[rVV10] Ca2ICl3 (Cm): cell volume V = 753.6 Å³, number of atoms in the cell = 24
[r²SCAN+rVV10] C5H8BrIN2OS (No. 2): cell volume V = 486.0 Å³, number of formula units Z = 2, volume per atom = 12.79 Å³
[PET-OMat-S (machine-learned potential)] CoAl4 (No. 139): cell volume V (Z = 2) = 145.3 Å³
[r²SCAN+D3(BJ)] AlInSe3 (No. 160): cell volume V (hexagonal axes, Z = 3) = 371.4 Å³
[TM] SrS4 (P2/m): cell volume V (5 atoms) = 119.9 Å³, volume per atom = 23.97 Å³
[DFT (PBEsol)] Y4Hf2As5P (No. 8): cell volume V = 520.0 Å³, number of atoms in the cell = 24
[DFT-LDA] Ga2PSb (No. 166): cell volume V (hexagonal axes, 12 atoms) = 231.1 Å³
[r2SCAN meta-GGA] CuGa7As6Te2 (No. 115): cell volume V = 381.9 Å³, number of atoms in the cell = 16, volume per atom = 23.87 Å³
[DFT (PBEsol)] Mn2RhPb (No. 119): cell volume V (8 atoms) = 123.3 Å³
[DFT (PBE)] YCd4O(BO3)3 (No. 8): cell volume V = 443.2 Å³, number of atoms in the cell = 36
[r2SCAN meta-GGA] Ti2AlC MAX phase: cell volume V (8 atoms) = 110.9 Å³
[MACE-MPA-0 (machine-learned potential)] GdFeO3-type SRO: cell volume V = 250.9 Å³, number of formula units Z = 4